With r²SCAN+SOC, we obtain for AlCr2Na3S6 [C2/m, no. 12] a magneto-crystalline anisotropy energy density K_MCA of 0.0002 MJ/m³, a magneto-crystalline anisotropy energy E_MCA of 0.0001 meV per magnetic atom and a spin contribution to the magnetization of 0.33 T.
Calculations on Se2SmTl (0001) [R-3m, no. 166] (terminated by half a layer of Tl, with Se beneath, from the bulk band edges) with HSE (remark: 4f levels left out) yield a valence band maximum below the vacuum level of 3.9 eV.